Q: What does GGA-PBEsol give for TiAl3 (titanium trialuminide) [No. 47]?
A: The lowest q = 0 optical phonon frequency ν_opt (minus sign if imaginary) is 105.4 1/cm, the directionally averaged linear coefficient of thermal expansion (CTE) at 300 K is 11.93 ppm/K, the mode-averaged Grüneisen parameter at T = 300 K is 1.560, the heat capacity at 300 K under constant pressure is 92.28 J/(mol K) and the absolute entropy at 298.15 K is 98.60 J/(mol K).
When TiAl3 (γ, I4/mmm) is measured, the standard entropy is 94.6 J/(mol K) (298 K). When TiAl3 (I4/mmm) is measured, the linear thermal expansion coefficient is 10.65 10⁻⁶/K (293 to 1143 K) and the heat capacity is 98.38 J/(mol K) (298 K).